Calculated properties

- amorphous Sb29Ge20Te44Se7: r²SCAN+rVV10 (remark: a learned potential made the glass) density ρ 5.732 g/cm^3, tensile modulus 24.923 GPa, mean number of nearest neighbours 2.833, bond length averaged over all bonds 2.794 Å, energy of formation 0.012 eV atom⁻¹
- C10H16Cu3N10Zn in P-1: r²SCAN+rVV10 average Bader volume of Cu 12.5 Å3, average Bader volume of Zn 11.4 Å3, average Bader volume of C 10.5 Å3, average Bader volume of N 17.0 Å3, average Bader volume of H 5.1 Å3
- Au3Ag4In2 (100) in C2/m, 8.8 Å film: HSE06 (remark: doubtful) DOS within ~0.2 eV of EF 0.311 states/eV per atom
- Ca2LaTaO6 in R-3: PBEsol (remark: without LO-TO splitting) highest-frequency Γ mode without LO–TO splitting 752 cm⁻¹
- SrBr2·H2O in Pnma: r2SCAN O–H nearest-neighbor distance 0.97 Å, Sr–O nearest-neighbor distance 2.66 Å, H–Br nearest-neighbor distance 2.71 Å
- Y2ZrNiCu2Al3 in Amm2: r2SCAN Cu 3d electron count per atom (filled states) 9.6, DOS-weighted average of E − EF over occupied Cu 3d states -3.44 eV, Al 3p electron count per atom (filled states) 2.5, DOS-weighted average of E − EF over occupied Al 3p states -2.59 eV
- TiNbC2 in R-3m: r2SCAN density ρ 6.39 g/cm^3, signed distance to the hull of all other phases (positive above) 7 meV per atom, cohesive energy of the solid 7.42 eV atom⁻¹, D(EF) 0.30 per eV per atom
- La2NCl3 in Ibam: r²SCAN shifted to the HSE06 gap E_onset (direct absorption, α = 1/μm) 4.66 eV, theoretical optical absorption onset relative to Eg 0.19 eV, E_onset (direct absorption, α = 10/μm) 4.89 eV, linear absorption coefficient (direct transitions, 589 nm) 0.00 per μm, theoretical maximum power conversion efficiency of a 0.5 μm thick solar cell from direct absorption 0.0 %
- wurtzite AlN, defect pair of the aluminum vacancy and zinc incorporated on the aluminum sublattice: HSE06 (remark: Zn_Al–v_Al(+1) can rearrange into a lower defect; Zn_Al–v_Al can rearrange into a lower defect; v_Al can rearrange into a lower defect) association energy for Zn_Al⁰ + V_Al⁺¹ -> (Zn_Al–V_Al)⁺¹ (isolated defects minus complex) 0.17 eV
- MgCuP in Pnma: r2SCAN average electronic permittivity εel 13.34
- Co3Ni2Rh2 in C2/m: r2SCAN average Bader volume of Co 10.7 Å3, average Bader volume of Ni 10.8 Å3, average Bader volume of Rh 14.3 Å3
- BaSr3O4 in Cmmm, electrons: r²SCAN with spin–orbit coupling maximum power factor per unit relaxation time (PF/τ) for Seebeck magnitudes ≥ 100 μV/K at 300 K 9.1 ×10¹⁰ W/(m K² s)
- tetragonal AlInP2(112) [zincblende (110)]/tetragonal InGaP2(112) [zincblende (110)], fit 2: r²SCAN+rVV10 with HSE06 band edges (remark: not checked against measurements) valence-band edge of the film above that of the substrate -0.28 eV, conduction-band edge of the film above that of the substrate 0.12 eV
- Lu2Au2In in P4/mbm: HISS theoretical bandgap 0.0 eV
- Ba4Bi2Te in I-42d, temperature: 600, bands: hse06, carriers: electrons, doping: 19: phonons at Γ and the response to a field (r²SCAN+rVV10) static dielectric constant εs (AMSET input) 18.7, effective polar-mode energy Epo 14 meV
- PdSnSe4 in P2/m: r²SCAN+rVV10 ρλ figure of merit along the worst transport axis 266 ×10⁻¹⁶ Ω m²